DFT results

Compound  Space group  System  Theory  Remark  Result
LaInS₃  Pnma  temperature: 300  Boltzmann equation in PET-MAD, on a structure that the potential relaxed and DFT didn't  -  mean lattice thermal conductivity at 300 K by the Boltzmann equation in a learned potential 1.66 W/(m K); lattice thermal conductivity in its best direction at 300 K by the Boltzmann equation in a learned potential 2.02 W/(m K); lattice thermal conductivity in its worst direction at 300 K by the Boltzmann equation in a learned potential 1.47 W/(m K); ratio of the best direction's lattice thermal conductivity to the worst's at 300 K by the Boltzmann equation in a learned potential 1.38; mean lattice thermal conductivity with one isotope of each element at 300 K by the Boltzmann equation in a learned potential 1.66 W/(m K); mean width of the phonons, as a share of their frequency, at 300 K by the Boltzmann equation in a learned potential 3.7 %
Ba3HfTi2O9  P4/mmm  at 15 GPa  PBEsol  doubtful  hole mass (harmonic mean over directions) 1.121 m_e